First-principles data

compound  space group  case  functional  remark  result
monoclinic SrH2S4  P2_1  -  rev-vdW-DF2  -  net spin moment 0.00 μB/atom
rhombohedral LuScO3  R3c  -  r2SCAN meta-GGA  -  average volume per atom 12.5 Å^3/atom
CaPd4Ge2  P42/mnm  (001) surface, 5.8 Å film  HSE06 hybrid DFT  -  electron work function 4.07 eV
Rb3HoTm2S6  C2/m  -  r²SCAN+rVV10  -  effective mass of electrons 0.52 mₑ
orthorhombic Cs2MoSe4  Pnma  -  r²SCAN+rVV10 shifted to the HSE06 gap  -  theoretical blueshift of the absorption onset from the bandgap 0.14 eV; threshold energy for direct absorption of 10 per micrometer 2.18 eV; optical absorption coefficient for vertical transitions at a wavelength of 589 nm 5.4 per μm; ideal PCE at 0.5 μm absorber thickness (direct transitions only) 22.0 %
tetragonal BaPt3Si  P4mm  -  r2SCAN meta-GGA  -  net spin moment 0.00 μB/atom
BiCu2F6  P-1  -  r²SCAN+U  -  average volume per atom 13.4 Å^3/atom
trigonal Ca3Te2S  P-3m1  -  HSE06 with spin–orbit coupling  -  intrinsic carrier density at 900 K 4.6e+14 cm^-3
Ag3AsS4  Pmn21  -  r²SCAN with spin–orbit coupling  The undoped crystal's own electrons and holes change the coefficient by 10 μV/K or more up to 10¹⁹ per cm³ at 900 K, and the second set's often at heavier doping and lower temperature too. Those values hang on the gap, and on giving electrons and holes the same relaxation time. r2SCAN usually makes a gap too narrow. HSE06 gives these bands a gap of 1.56 eV  thermopower S (undoped, T = 600 K) -504 μV K⁻¹; thermopower S (undoped, T = 900 K) -346 μV K⁻¹
WMnNi2  I4/mmm  -  r2SCAN meta-GGA  -  enthalpy of formation 0.01 eV/atom
hexagonal Cu3Zn  P6_3/mmc  -  r2SCAN meta-GGA  -  Cu 3d projected DOS at the Fermi level (states/eV per Cu atom) 0.079; Zn 3d projected DOS at the Fermi level (states/eV per Zn atom) 0.006
RbLi2As  R-3m  -  MACE-MPA-0 (machine-learned potential)  -  lowest zone-center optical phonon frequency (negative if imaginary) 33.69 cm-1
V (100) on top of Cu2ZnSiTe4 (001)  -  -  r²SCAN+rVV10  -  closest atomic contact across the interface 2.62 Å; interface dipole Δ -0.63 eV
triclinic C4H12CaO10  P-1  (001) surface plane, terminated by O over H  r²SCAN+rVV10  -  E_surf 0.40 J m⁻²
tetragonal TiRhPtSn  I-4m2  -  r2SCAN meta-GGA  -  Ti 3d projected DOS at the Fermi level (states/eV per Ti atom) 0.45; Rh 4d projected DOS at the Fermi level (states/eV per Rh atom) 0.29; Pt 5d projected DOS at the Fermi level (states/eV per Pt atom) 0.16; Sn 5s projected DOS at the Fermi level (states/eV per Sn atom) 0.006; Sn 5p projected DOS at the Fermi level (states/eV per Sn atom) 0.13
orthorhombic RhPdB  Fdd2  -  r2SCAN meta-GGA  -  per-atom electron population of the occupied Rh(4d) states 8.2; mean energy of the filled rhodium 4d states measured from the Fermi level -3.16 eV; per-atom electron population of the occupied Pd(4d) states 9.2; mean energy of the filled palladium 4d states measured from the Fermi level -2.99 eV; per-atom electron population of the occupied B(2p) states 2.3; mean energy of the filled boron 2p states measured from the Fermi level -4.50 eV